compound & symmetry & system & theory & remark & result & observed \\
\hline
MnHfO4 & P2/c & - & r2SCAN+U & - & density ρ 8.03 g cm⁻³; decomposition energy ΔEd (compound minus competing phases) 50 meV atom⁻¹ & - \\
rock-salt ScSb & - & - & DFT-r2SCAN & - & bulk elastic modulus 71 GPa & bulk modulus 58 GPa \\
Rb₂UPoO₆ & Fm3̄m, No. 225 & - & DFT-r2SCAN & - & E_f -2.3 eV atom⁻¹ & - \\
VNbCN & R3m & - & DFT-PBEsol & - & E_f -0.9 eV atom⁻¹ & - \\
nickeline (NiAs) & - & - & DFT-PBEsol & - & E_f -0.3 eV atom⁻¹ & formation enthalpy -72 kJ/mol (hexagonal, 298 K) \\
ThVO₄F & P2₁/c, No. 14 & - & DFT-r2SCAN & - & net spin moment 0.0 μB per atom & - \\
Ge₃Mo₄S₁₁ & P3, No. 143 & - & r2SCAN+rVV10 & - & net spin moment 0.0 μB per atom & - \\
NaAu & Fd-3m & - & DFT-PBE & - & net spin moment 0.0 μB per atom & - \\
AgCrS2 & R3m & (11-20) surface, 5.2 Å film & DFT-PBEsol & - & work function φ 5.0 eV & - \\
BiTaOF₆ & Pnma, No. 62 & - & HSE06, on the structure from r2SCAN, of the electrons alone, at long wavelengths & - & birefringence at the HSE06 level 0.277; n (HSE06) 1.715 & - \\
Ba₃SnO & P6₃/mmc, No. 194 & element: Ba & PET-OMAD, harmonic, on a structure that the potential relaxed and DFT didn't & - & wavenumber of the lowest-lying q = 0 optical phonon computed with an ML potential (negative for an unstable mode) -26 cm^-1; ω_max(Γ) (MLIP, no LO-TO splitting) 337 cm^-1; minimum phonon frequency over cell-doubling q-points with a machine-learned interatomic potential (negative values denote imaginary frequencies) 15 cm^-1; frequency of the most unstable phonon mode with a machine-learned interatomic potential (negative, or 0 if all modes are stable) -26 cm^-1; highest phonon wavenumber calculated with a machine-learning force field 340 cm^-1 & - \\
BaPbO2 & P4/mmm & - & MACE-MPA-0 (machine-learned potential) & - & lowest q = 0 optical phonon frequency ν_opt (minus sign if imaginary) -260.6 cm^-1 & - \\
BaThCl₆ & P6̄, No. 174 & - & DFT-HSE06 & - & calculated Eg (direct) 5.42 eV & - \\
Be₂PdS₃ & P4₂/mmc, No. 131 & - & DFT-r2SCAN & - & calculated band gap 1.4 eV & - \\
EuBPO₅ & P3₁21, No. 152 & - & DFT-r2SCAN & - & density ρ 4.92 g cm⁻³; decomposition energy ΔEd (compound minus competing phases) -8 meV atom⁻¹; E_coh 6.08 eV atom⁻¹ & - \\
4H-SiC, doped with 10^20.1 cm⁻³ Al and 10^19.6 cm⁻³ Sn, grown at 2200 °C with anion share 1 & - & - & r2SCAN & - & log₁₀ of the valence-band hole concentration in cm⁻³ 19.57; acceptor binding energy 0.160 eV; μ − μ_sat 0.950 eV & - \\
ZrMoSb & Pnma, No. 62 & - & DFT-r2SCAN & - & density ρ 8.45 g cm⁻³; decomposition energy ΔEd (compound minus competing phases) 187 meV atom⁻¹; E_coh 4.98 eV atom⁻¹; density of states at the Fermi level 0.86 per eV per atom & - \\
YCuS₂ & Pnma, No. 62 & - & DFT-r2SCAN & - & hole density-of-states effective mass 1.302 mₑ; VB1–VB2 splitting at the VBM 0.09 eV & - \\
Li₄CoTiO₆ & P2/m, No. 10 & double counting: following, kelvin: 600 & PBEsol+DMFT at 600 K, paramagnetic & - & DMFT band gap in the paramagnetic phase 0.4 eV; largest long-lived local moment along one axis in paramagnetic DMFT 1.0 Bohr magnetons; maximum instantaneous local moment along a single axis (DMFT) 1.55 Bohr magnetons & - \\
GaB₂N₂As & Cm, No. 8 & - & PBE0@PBE & - & calculated smallest valence-to-conduction band gap at the same k-point 2.418 eV & - \\
cubic SrF2 & Fm-3m & +0.75% biaxial strain in the (110) plane & WC & doubtful & orientationally averaged effective hole mass (harmonic average) 2.143 mₑ & - \\
ZnAl₂O₄ spinel & Fd3̄m, No. 227 & - & rigid-ion Morse (force field) & - & longitudinal sound velocity vl (polycrystalline) 8.585 km s⁻¹; transverse wave speed cT in a polycrystalline solid 4.325 km s⁻¹; Debye temperature from elastic constants 686.1 K & - \\
ScRu₂B₂ & I4/mmm, No. 139 & - & DFT-r2SCAN & - & net spin moment 0.0 μB per atom & - \\
Zr₂BSe MAX phase & - & - & DFT-PBEsol & - & electron-phonon resistivity at 300 K 32 micro-ohm cm & - \\